Computed values

[vdW-DF] hexagonal SrRuZn (P-6m2): cell volume V = 72.73 Å³, number of atoms in the cell = 3
[LDA] L11 PtCu (R-3m): cell volume V (hexagonal axes) = 78.26 Å³, number of formula units Z = 3